Simulation summary

Ti4Pd5Al (Pmmm) by r²SCAN → total magnetization 0.00 μB per formula unit
Fe2Ni (Fd-3m) by r²SCAN (remark: another spin order may be lower) → total magnetization 6.15 μB per formula unit
PtMo2ReS8 (P3m1) by PBE+D3(BJ) → total magnetization 0.24 μB per formula unit
Ce6Si4S17 (P-1) by RPBE → total magnetization 4.00 μB per formula unit
BiAuSc2O6 (Ibca) by r2SCAN+rVV10 → total magnetization 0.00 μB per formula unit
Tl2MnSiTe4 (I-42m) by r²SCAN → total magnetization 0.00 μB per formula unit
TcCuAl2 (P4/mmm) by r²SCAN → total magnetization 0.00 μB per formula unit
Ba2PuO5 (C2/c) by r²SCAN → total magnetization 0.00 μB per formula unit
TiWZn (P4/nmm) by r²SCAN → total magnetization 0.00 μB per formula unit
Cr3Si (Fm-3m) by r²SCAN (remark: doubtful; another spin order may be lower) → total magnetization 2.0 μB per formula unit
Bi2Se3 (R-3m) by HSE06+D3 → total magnetization 0.00 μB per formula unit
CsGaTe2 (C2/c) by r2SCANh → total magnetization 0.00 μB per formula unit
Rb2ScInBr6 (Fm-3m) by r2SCAN+rVV10 → total magnetization 0.00 μB per formula unit
BaPdSi (P2_13) by r²SCAN → total magnetization 0.00 μB per formula unit
Y2ZrO5 (P2_1/c) by r²SCAN → total magnetization 0.00 μB per formula unit
Zn7Hf8VF48 (R-3) by PBE0 (remark: the magnetic order is undecided) → total magnetization 3.00 μB per formula unit
C54 TiSi2 by r²SCAN → total magnetization 0.00 μB per formula unit
CuHg2GaS4 (I-42m) by r²SCAN → total magnetization 0.00 μB per formula unit
InSn2I5 (I4/mcm) by r2SCAN+rVV10 → total magnetization 0.00 μB per formula unit
Be8GeSi2As2Se7 (P-4m2) by r²SCAN → total magnetization 0.00 μB per formula unit
NaGdZn6Ni12O32 (P1) by r2SCAN+U (remark: the magnetic order is undecided) → total magnetization 7.00 μB per formula unit
VMn (P4/nmm) by GGA-PBE → total magnetization 0.00 μB per formula unit
Cu4Si (P2_13) by r²SCAN → total magnetization 0.00 μB per formula unit
SrZn2 (P6_3/mmc) by r²SCAN → total magnetization 0.00 μB per formula unit
Cs2IrOCl5 (Cmcm) by r²SCAN → total magnetization 0.00 μB per formula unit
La2SbI2 (R-3m) by rev-vdW-DF2 → total magnetization 0.00 μB per formula unit
VPd5 (Cmmm) by GGA-PBEsol (remark: other calculations of this phase find no net moment) → total magnetization 0.55 μB per formula unit
Na2SrP4O12 (I-4) by r²SCAN → total magnetization 0.00 μB per formula unit
K3AuSi4 (Pmmn) by GGA-PBE → total magnetization 0.00 μB per formula unit
TiNbCo2 (P4/mmm) by r²SCAN → total magnetization 2.9 μB per formula unit
PtNbNBr4 (C2) by r2SCAN+rVV10 → total magnetization 0.00 μB per formula unit
Li4Cr5Ti3O16 (P2/m) by r2SCAN+U (remark: the magnetic order is undecided) → total magnetization 2.00 μB per formula unit